According to r²SCAN, harmonic, at constant volume, SrTiB2O6 (space group R-3, rhombohedral) has a lattice specific heat at 298 K in the harmonic approximation (r2SCAN) of 159 J/(mol K).